DFT results

wurtzite AlN, interstitial indium (In_{i}) diffusion, 1+ charge state / r2SCAN meta-GGA (remark: r2SCAN's barrier changed by +0.47 eV from the smaller supercell to the larger, so it may not be converged in the cell's size) / migration barrier (within the (0 0 1) plane) 0.49 eV / upper bound on the migration barrier (in all three dimensions) 1.83 eV